Computed values

A (001)-oriented surface of AgHfF5 (space group Immm) (outermost layer F, subsurface AgHfF3) was studied in r2SCAN, where its outward relaxation of surface F atoms relative to the slab center equals -0.01 angstrom.

Within r2SCAN with spin–orbit coupling, Lu(ClO4)3·3H2O (space group P-1) is found to have a valence-band spin-splitting energy of 0.00 meV, a linear-in-k valence-band spin-splitting parameter of 0.00 eV Å, a magnitude of the conduction-band spin splitting of 0.00 meV and a CB spin-splitting coefficient α of 0.00 eV Å.

A neutral O vacancy in V2O5 (space group Pnma) (site 4c at 0.29 0.25 0.88, O-rich) was studied in r2SCAN+rVV10, where its E_f (unrelaxed) equals 3.79 eV and its change in total magnetic moment equals 2 μ_B.

Within r2SCAN+U+rVV10, Cs2WBr4F2 (space group C2/m) is found to have an EFG Vzz (Cs) of 5.13 ×10²¹ V/m², a η of the EFG at Cs of 0.80, a magnitude of the Cs quadrupole coupling constant of 0.425 MHz, a position of the highest-frequency peak in the cesium NQR spectrum of 0.085 MHz, an EFG Vzz (W) of 37.3 ×10²¹ V/m² and a η of the EFG at W of 0.10.

Within HSE06, AlGaAs2(001) [zincblende (100)] on top of CuBr(100), lattice match 2 (remark: not checked against measurements) is found to have an Ev(AlGaAs2) - Ev(CuBr) of -0.13 eV and an Ec(AlGaAs2) - Ec(CuBr) of -0.55 eV.

Within r2SCAN+rVV10, Ag2Te2O5 (space group Ima2) is found to have an EFG Vzz (Ag) of -13.6 ×10²¹ V/m² and a η of the EFG at Ag of 0.26.

Within r2SCAN+rVV10, Cs2NaYbI6 (space group Fm-3m) is found to have a η of the EFG at I of 0.22, a magnitude of the I quadrupole coupling constant of 219 MHz and a position of the highest-frequency peak in the iodine NQR spectrum of 65.0 MHz.

Within r2SCAN with HSE06 band edges, Sr on Ta's site in Sr2TaN3 (space group C2/c) is found to have a transition level (0/3−) above Ev of 2.32 eV and a transition level (0/3−) below Ec of 1.19 eV.

Within r2SCAN, Tl3RhO6 (space group R-3) is found to have a shear elastic modulus of 45.0 GPa, a Young's modulus of 121 GPa, a Poisson's ratio of 0.35, a D_calc of 9.70 g cm⁻³, a bulk modulus of 131 GPa and a universal anisotropy index (5G_V/GR + KV/KR − 6) of 0.31.

Cs2ScInI6 (space group Fm-3m) was studied in HSE06, where its computed Eg^dir equals 2.55 eV, its computed energy gap including spin-orbit interaction equals 2.49 eV and its computed minimum direct band gap with spin-orbit coupling equals 2.49 eV.

Within r2SCAN+rVV10 with HSE06 band edges, manganese substituting for indium in In2AlSb3 (space group I-4m2) is found to have an acceptor level (0/−) above Ev of 0.12 eV and an acceptor level (0/−) below Ec of 0.82 eV.

Ag3NbS2TeSe (space group Cm) (-2% biaxial strain in the (001) plane) was studied in r2SCAN, where its longest Te–X distance (X = first-shell neighbor) equals 2.742 angstrom and its strain perpendicular to the (001) plane equals 0.897 %.

Within r2SCAN with spin–orbit coupling, Cu2MnSnTe3S (space group Cm) is found to have a magnetocrystalline anisotropy energy per unit volume of 0.076 MJ/m³ and a magnetic anisotropy energy (MAE) of 0.10 meV per magnetic atom.

A gallium-on-calcium antisite in Ca3Ga2N4 (space group C2/c) (site 4e at 0 0.1 0.25) was studied in DD-RSH-CAM, where its donor level (+/0) above Ev equals 2.52 eV, its donor level (+/0) below Ec equals 1.01 eV, its acceptor level (0/−) above Ev equals 2.60 eV and its acceptor level (0/−) below Ec equals 0.93 eV.

Within HSE06+BSE, ordered Sr0.5Ca0.5S (space group R-3m) (+3% biaxial strain in the (10-10) plane) is found to have a binding energy of the first direct exciton of 0.399 eV, a spectral position of the lowest-energy bright exciton of 3.623 eV and a BSE refractive index at 589 nm of 2.346.

Chlorine substituting for oxygen in macedonite (PTO) (site 1b at 0.5 0.5 0.84) was studied in HSE06 (remark: further charges may be stable), where its zero-phonon line for hole capture in charge state 0 equals 2.32 eV, its relaxation energy E_rel (hole capture, initial charge 0) equals 0.87 eV, its average phonon energy for hole capture in charge state 0 equals 84 meV, its lower bound to the Huang-Rhys S factor for hole capture at a centre in charge state 0 equals 10.4, its classical barrier for nonradiative hole capture in charge state 0 equals 0.60 eV and its Eem (radiative h⁺ capture, initial charge 0) equals 1.45 eV.

Within r2SCAN with HSE06 band edges, Mo3Si on Si(111), with segregated In (remark: this method failed its lab check) is found to have a Schottky barrier height for electrons of 0.81 eV and a Schottky barrier height for holes of 0.31 eV.

Within r2SCAN+rVV10 shifted to the HSE06 gap, C16H12N2O5 (space group P-1) is found to have a static index of refraction (electronic only) of 1.82, a clamped-ion dielectric permittivity ε(∞) of 3.31, an optical constant n at 589 nm of 1.92, a birefringence in the long-wavelength limit of 0.234, a birefringence at 589 nm of 0.261 and a photon energy at which the direct absorption coefficient reaches 1 μm⁻¹ of 2.20 eV.

Within r2SCAN, Bi2TiO5 (space group C2/c) is found to have a wavenumber of the most intense infrared band of 456 cm^-1, an infrared intensity IIR of the strongest IR-active phonon of 1638 km/mol, a sum of infrared (IR) band intensities of 10358 km/mol and a highest polar LO phonon frequency of 818 cm^-1.

La4N2S3 (space group C2/m) was studied in r2SCAN+rVV10, where its energy above the ground-state hull equals 15 meV/atom, its E_coh equals 6.19 eV atom⁻¹ and its D_calc equals 5.04 g cm⁻³.

CoPtF6 (space group R-3) was studied in r2SCAN+U, where its site-resolved magnetic moment (Co) equals 2.64 μ_B.

SrInAsO (space group P63mc) was studied in r2SCAN, where its band-gap shift per unit pressure equals 72.8 meV/GPa, its computed V(dE_g/dV) equals -4.09 eV, its computed direct-gap volume deformation potential aV equals -4.09 eV and its bulk modulus equals 56.2 GPa.

Within r2SCAN, CaAu6Bi2 (space group P3m1) is found to have a bulk modulus B0 of 101 GPa.

V3SeI3Br4 (space group P1) was studied in r2SCAN+U+rVV10 shifted to the HSE06 gap, where its computed absorption threshold measured from the band-gap energy equals 0.08 eV, its photon energy at which the direct absorption coefficient reaches 10 μm⁻¹ equals 1.63 eV, its 589 nm absorption coefficient due to k-conserving transitions equals 12 per μm and its photovoltaic efficiency limit of a 0.5 μm film from direct optical transitions equals 29.0 %.